At the DFT-r2SCAN level, Pr2Pd2O7 in Fd-3m shows an electron effective mass for density of states calculations of 1.6 m_0, a conduction-band effective DOS at 300 K of 4.9e+19 per cm³, an energy of the next conduction band above the lowest one of 0.00 eV, an effective mass of a hole (m*h) of 1.9 m_0, a hole DOS effective mass of 6.0 m_0 and a 300 K effective density of valence-band states NV of 3.6e+20 per cm³.

According to optPBE-vdW, gallium orthoniobate (GaNbO4) in I-4 has a conduction-band effective mass of 1.53 m_0.

According to r2SCAN with HSE06 band edges, a magnesium-on-yttrium substitution (Mg_Y) in yttrium trifluoride (YF3) in P63/m (defect formation energy minimized over growth conditions) has a defect formation energy ΔHD,q (q = +2, EF = EV) of 1.13 eV, a defect formation energy ΔHD,q (q = 0, EF = EV) of 1.68 eV and a defect formation energy ΔHD,q (q = -1, EF = EV) of 4.59 eV.

At the DFT-r2SCAN level, Fe4CoIr in C2/m shows an EFG Vzz (Co) of -0.36 ×10²¹ V/m², a magnitude of the Co quadrupole coupling constant of 3.69 MHz and a Co NQR frequency ν_NQR (highest line) of 0.764 MHz.

At the r2SCAN+rVV10 with HSE06 band edges level, Cd on Cs's site in CsCdAsSe3 in P21/c (in the growth that favours it most) shows a defect formation energy ΔHD,q (q = +1, EF = EV) of 0.56 eV, a defect formation energy ΔHD,q (q = 0, EF = EV) of 2.15 eV and a defect formation energy ΔHD,q (q = -1, EF = EV) of 3.82 eV.

According to DFT-r2SCAN, CaLaAgIn in F-43m has a Ca 3d partial density of states at the Fermi level per eV per Ca atom of 0.42, a La 5d partial density of states at the Fermi level per eV per La atom of 0.81, a La 4f partial density of states at the Fermi level per eV per La atom of 0.12, an Ag 4d partial density of states at the Fermi level per eV per Ag atom of 0.070, an In 5s partial density of states at the Fermi level per eV per In atom of 0.024 and an In 5p partial density of states at the Fermi level per eV per In atom of 0.98.

According to DFT-HSE06, an arsenic-on-germanium substitution (As_Ge) in beta-germanium(IV) selenide (4e Wyckoff site, (x, y, z) = (0.16, 0.5, 0.3)) has a (0/1+) level relative to the valence band maximum of 1.19 eV, a (0/1+) level's depth below the conduction band minimum of 1.33 eV, a (1-/0) level relative to the valence band maximum of 1.64 eV and a (1-/0) level's depth below the conduction band minimum of 0.88 eV.

According to DFT-r2SCAN, Mg3Zn3S5Se in P3m1 has a heat of formation of -1.3 eV per atom.